Calculations on Ga3K2 (I4/mmm) with r2SCAN yield a formation enthalpy of -0.23 eV per atom.
With PBEsol, we obtain for the neutral point defect V_O (site 2 of 2) in cupric chromate (C2/c) (36-atom cell, chemical potentials of the pure elements) a formation enthalpy of 1.21 eV.
Calculations on Al2S5SeZn3 (R3) with r2SCAN yield an electron–LO-phonon coupling constant αe of 0.679, an electron polaron binding energy Ep of 28 meV, an electron-polaron mass m_pol of 0.26 m0, a hole Fröhlich coupling constant of 1.86, a polaron binding energy for holes of 76 meV and a polaron-renormalized hole effective mass of 2.3 m0.
Calculations on p-type conduction in BeCN2 (I-42d) with r2SCAN with spin–orbit coupling yield a maximum PF/τ at 300 K of 21 ×10¹⁰ W/(m K² s), a maximum PF/τ at 600 K of 46 ×10¹⁰ W/(m K² s) and a maximum PF/τ at 900 K of 62 ×10¹⁰ W/(m K² s).
With PBEsol, we obtain for Au2BaCaZn2 (P-3m1) a frequency of the lowest Γ-point optical mode (negative values denote imaginary frequencies) of 56.82 cm^-1.
With r2SCAN, we obtain for BCoNi2 (Cmcm) an unsigned quadrupole coupling constant (QCC) of Ni of 8.24 MHz, a highest pure quadrupole resonance frequency of nickel of 4.54 MHz, an electric field gradient (EFG) Vzz at boron nuclei of -0.21 ×10²¹ V/m², an asymmetry parameter of the electric field gradient at B of 0.93, an unsigned quadrupole coupling constant (QCC) of B of 0.204 MHz and a highest pure quadrupole resonance frequency of boron of 0.116 MHz.
Calculations on CuY6Zn5 (Cmmm) with r2SCAN yield a cell volume per atom of 22.3 Å^3/atom.
Calculations on Mg6In5Bi (Immm) with r2SCAN yield an average atomic basin volume of magnesium from Bader analysis of 8.5 Å³, an average atomic basin volume of indium from Bader analysis of 37.4 Å³ and an average atomic basin volume of bismuth from Bader analysis of 43.3 Å³.
With r2SCAN, we obtain for Mo3S6Se2W (P-6m2) (remark: signs depend on the cell's orientation) a SHG coefficient d22 of -1.88 pm/V.
With r2SCAN+rVV10, we obtain for AgCdInSe3 (Cm) a density ρ of 5.67 g/cm^3, a formation energy ΔEcp relative to the most competing phases of 14 meV/atom and a cohesive energy per atom of 3.10 eV per atom.
With r2SCAN, we obtain for Li3Mn2S6Ta (C2/m) an energy above the hull (EAH) of 26 meV/atom, a cohesive energy per atom of 4.35 eV per atom, a density ρ of 4.07 g/cm^3 and an E_form (SOC) of -1.272 eV per atom.
Calculations on C2Hf3N2Nb (P-6m2) with r2SCAN+rVV10 yield a formation enthalpy of -1.33 eV per atom.